First-principles data

formula	space group	case	method	remark	surface energy [J/m^2]
BeB2N2	Pnnm	(101) surface	r2SCAN meta-GGA	-	0.18
ordered Mg₀.₅Cd₀.₅S	Cm	(010) face, 6.1 Å film	DFT-LDA	doubtful: it includes the strain energy of another functional's geometry	0.73
Ba₆BiSe₄ (barium bismuth selenide)	Cmcm	(100) face, top layer Ba₆BiSe₄, then Ba₆BiSe₄	r²SCAN+rVV10	-	0.72
CaTaO₂N (calcium tantalum oxynitride)	Pmc2₁	(010) face	r2SCAN meta-GGA	-	1.16